DFT results

According to vdW-DF, MoLiCl₆ in #148 has a density of states N(E) averaged over approximately E_F ± 0.2 eV of 0.640 states/eV per atom, a spin polarisation of the electronic states near the Fermi level of 99.91 % and a max. atomic spin moment m_s of 0.928 Bohr magnetons.